Simulation summary

* ScY2AlGaN5 (space group Cm): PBEsol volume 13.8 Å³ per atom
* Hf6Tl2O (space group Fm-3m): r2SCAN volume 19.6 Å³ per atom
* Ba2Ge2AsP3 (space group C2): PET-OMat-S (machine-learned potential) volume 27.2 Å³ per atom
* Mg2Ag2AsP (space group P4/nmm), 4/4 superlattice: PET-OMAD-S (machine-learned potential) volume 17.9 Å³ per atom
* BeZn2HgTe4 (space group P-42m): TM volume 27.8 Å³ per atom
* Pb8SSe6Te (space group Cmmm): PBEsol volume 28.6 Å³ per atom
* Pb3CdSe4 (space group Amm2): GFN1-xTB (tight binding) volume 25.8 Å³ per atom
* MgCdZnSe3 (space group P1): r2SCAN+rVV10 volume 25.5 Å³ per atom